Computed values

Q: What does GGA-PBEsol give for Zr30BeIn4Bi18N in P31m?
A: The net magnetic moment is 0.00 μB/formula unit.

Q: What does WC give for Ir2CoAl4 in P4/mmm?
A: The net magnetic moment is 0.46 μB/formula unit.

Q: What does GGA-PBEsol give for Fe3Pt2Mn in P4/mmm (remark: doubtful; another spin order may be lower)?
A: The net magnetic moment is 12.14 μB/formula unit.

Task: estimate the GGA-PBEsol result for Na5SbS4Br2 in Amm2.
Answer: net magnetic moment 0.00 μB/formula unit

Q: What does r²SCAN give for BaEu2F8 in C2/m?
A: The net magnetic moment is 0.00 μB/formula unit.

Q: What does r²SCAN+rVV10 give for In2CrTe6 in C2/m?
A: The net magnetic moment is 4.00 μB/formula unit.

Task: estimate the r²SCAN result for Dy2InGe2 in P4/mbm (remark: 4f moments left out).
Answer: net magnetic moment 0.00 μB/formula unit

Task: estimate the r²SCAN result for AgErS2 in I41md (remark: 4f moments left out).
Answer: net magnetic moment 0.00 μB/formula unit

Task: estimate the r²SCAN+rVV10 result for K2Au2ZrTe4 in C222.
Answer: net magnetic moment 0.00 μB/formula unit

Task: estimate the r²SCAN result for Ag2BiSbO6 in R3.
Answer: net magnetic moment 0.00 μB/formula unit

Task: estimate the GGA-PBE result for MoPt3 in Pm-3m.
Answer: net magnetic moment 1.9 μB/formula unit

Q: What does r²SCAN+U give for LiCr2O4 in Pmn21?
A: The net magnetic moment is 5.00 μB/formula unit.

Q: What does LDA give for MnPBr in Pca21 (remark: not the ground state)?
A: The net magnetic moment is 1.00 μB/formula unit.

Q: What does optB86b-vdW give for Cs2LiMnI6 in P-3m1 (remark: another spin order may be lower)?
A: The net magnetic moment is 4.00 μB/formula unit.

Task: estimate the r²SCAN+rVV10 result for MnCl3 in P31.
Answer: net magnetic moment 4.0 μB/formula unit

Task: estimate the rev-vdW-DF2 result for CaIrGe2 in Cmcm.
Answer: net magnetic moment 0.00 μB/formula unit

Task: estimate the r²SCAN result for Mn3NiSi in P213.
Answer: net magnetic moment 0.00 μB/formula unit

Q: What does r²SCAN give for MgHf(SO4)3 in R3c?
A: The net magnetic moment is 0.00 μB/formula unit.

Q: What does GGA-PBEsol give for silver metagermanate in P212121?
A: The net magnetic moment is 0.00 μB/formula unit.

Task: estimate the r²SCAN result for Mg2OsH6 in Fm-3m.
Answer: net magnetic moment 0.00 μB/formula unit

Task: estimate the HSE result for Ag2GeS3 in Cmc21.
Answer: net magnetic moment 0.00 μB/formula unit

Task: estimate the r²SCAN result for Ta2V3Mn in R-3m.
Answer: net magnetic moment 0.00 μB/formula unit

Task: estimate the r²SCAN result for PdCrO3 in C2/c (remark: another spin order may be lower).
Answer: net magnetic moment 2.0 μB/formula unit

Task: estimate the r²SCAN result for Mn2AgZn9 in P4/mmm.
Answer: net magnetic moment 0.00 μB/formula unit

Task: estimate the r²SCAN result for gallium oxide in Pnma.
Answer: net magnetic moment 0.00 μB/formula unit

Task: estimate the r²SCANh result for MgZnSe2 in I-42d.
Answer: net magnetic moment 0.00 μB/formula unit

Task: estimate the r²SCAN result for AcNiZn2 in Cmcm.
Answer: net magnetic moment 0.00 μB/formula unit

Q: What does RPBE give for WTe2 in Pmn21 (remark: it relaxed far from the starting structure)?
A: The net magnetic moment is 0.00 μB/formula unit.

Task: estimate the r²SCAN result for Y2CrPt9 in P4/mmm.
Answer: net magnetic moment 0.00 μB/formula unit

Q: What does r²SCAN+rVV10 give for Ti3As4 in I-43d?
A: The net magnetic moment is 0.00 μB/formula unit.

Task: estimate the GGA-PBEsol result for AcMg2Si2 in P4/mmm.
Answer: net magnetic moment 0.00 μB/formula unit

Task: estimate the r²SCAN result for Y7BiN7 in P4/mmm.
Answer: net magnetic moment 0.00 μB/formula unit